First-principles data

r2SCAN+U, Reuss's bound at 300 K run on MoBO4 (space group I4_1/amd, No. 141) finished: bulk modulus at room temperature (Reuss average, r2SCAN+U) = 239.1 GPa